Simulation summary

1. Zr2SnP [R3m]: DFT (r2SCAN) permittivity at 633 nm (ε1) 6.2, permittivity at 633 nm (ε2) 19